compound	space group	theory	energy separation between the two highest valence bands [eV]
Li2TlIO6	R3, #146	r2SCAN meta-GGA	0.06
Sr3HgPtO6	R-3c, #167	r2SCAN meta-GGA	0.16
CsSrF3	R-3c, #167	r2SCAN meta-GGA	0.00
BaPtCl4	I-4m2, #119	r2SCAN+rVV10	0.00